formula  symmetry  functional  remark  magnetic moment [μB per formula unit]
Bi2OF4  C2/c  r2SCAN+rVV10  -  0.00
InLu2  No. 194  r²SCAN  the magnetic order is undecided  0.40
Cr2O7P2  No. 12  r2SCAN+U+rVV10  -  0.00
CCo7O24P6  No. 2  r2SCAN+U  the magnetic order is undecided  3.00